First-principles data

With HSE06, on the structure from r²SCAN, we obtain for LaAlF6 (R-3m) an ion-clamped dielectric constant from the HSE06 hybrid functional of 2.40.